Simulation summary

According to PET-OMat-S+D3(BJ) (machine-learned potential), CdGa4Bi4Te in R3m (+3% biaxial strain in the (11-20) plane) has a lowest optical-branch frequency at the BZ center (negative for an imaginary mode) of 21.03 cm⁻¹.
At the GGA-PBEsol level, ordered SrSi1.5Ge0.5O5 in P-1, #2 shows a lowest optical-branch frequency at the BZ center (negative for an imaginary mode) of 94.47 cm⁻¹, a mean clamped-ion dielectric constant of 3.502 and a long-wavelength refractive index n∞ averaged over polarisation directions of 1.871.
According to vdW-DF2, PbSnSSe in R3m, #160 (+1.6% uniaxial strain along [1-100]) has a lowest optical-branch frequency at the BZ center (negative for an imaginary mode) of 25.46 cm⁻¹.
According to MACE-MPA-0+D3(BJ) (machine-learned potential), ordered GaP0.5As0.5 in P3m1, #156 (+1.12% shear strain between [11-20] and [1-100]) has a lowest optical-branch frequency at the BZ center (negative for an imaginary mode) of 40.74 cm⁻¹.
According to PET-OMAD-S (machine-learned potential), RbLi2Bi in Fm-3m has a lowest optical-branch frequency at the BZ center (negative for an imaginary mode) of 78.53 cm⁻¹.
At the GGA-PBEsol level, RbBiSeTe in R3m, #160 (on the lattice of RbBiSTe) shows a lowest optical-branch frequency at the BZ center (negative for an imaginary mode) of 62.03 cm⁻¹, a mean clamped-ion dielectric constant of 10.63 and a long-wavelength refractive index n∞ averaged over polarisation directions of 3.260.
According to GGA-PBEsol, K2TlInCl8 in I-4, #82 has a lowest optical-branch frequency at the BZ center (negative for an imaginary mode) of 32.23 cm⁻¹, a mean clamped-ion dielectric constant of 2.957, a long-wavelength refractive index n∞ averaged over polarisation directions of 1.720 and a birefringence (ne − no) of -0.009.
At the SevenNet-l3i5 (machine-learned potential) level, Dy2AsO2 in I4/mmm, #139 shows a lowest optical-branch frequency at the BZ center (negative for an imaginary mode) of 59.76 cm⁻¹.
At the PET-MAD-S 1.6 (machine-learned potential) level, K2MgZrS4 in P2/m, #10 shows a lowest optical-branch frequency at the BZ center (negative for an imaginary mode) of 88.89 cm⁻¹.
According to r2SCAN+D3(BJ), Hf2ZrSnSe8 in P3m1, #156 (+1.2% shear strain between [11-20] and [0001]) has a lowest optical-branch frequency at the BZ center (negative for an imaginary mode) of 14.14 cm⁻¹.
At the HSE level, magnesium hexafluorostannate (MgSnF6) in R-3, #148 shows a lowest optical-branch frequency at the BZ center (negative for an imaginary mode) of 61.66 cm⁻¹.
At the rVV10 level, Ti3Se2S4 in C2/m (at 1 GPa) shows a lowest optical-branch frequency at the BZ center (negative for an imaginary mode) of 100.8 cm⁻¹.